Calculations on Ba3La2V5O15 in P4/mmm (double counting: fixed, bands: r2scan, kelvin: 600) with r²SCAN+DMFT at 600 K with a fixed double counting yield a share of the density of states projected onto magnetic ions at the poorer gap edge in dynamical mean-field theory (0 if there is no gap or a wide band sets it) of 0.00 %.

Calculations on CoRh2 in R-3m, no. 166 with r²SCAN+DMFT at 600 K with a fixed double counting yield a share of the density of states projected onto magnetic ions at the poorer gap edge in dynamical mean-field theory (0 if there is no gap or a wide band sets it) of 0.00 %.

With PBEsol+DMFT at 600 K with a fixed double counting, we obtain for ScNi3H in Pm-3m, no. 221 (double counting: fixed, bands: pbesol, kelvin: 600) a share of the density of states projected onto magnetic ions at the poorer gap edge in dynamical mean-field theory (0 if there is no gap or a wide band sets it) of 0.00 %.

Calculations on ZrMoN2 in Pnma, no. 62 with r²SCAN+DMFT at 600 K yield a share of the density of states projected onto magnetic ions at the poorer gap edge in dynamical mean-field theory (0 if there is no gap or a wide band sets it) of 0.00 %.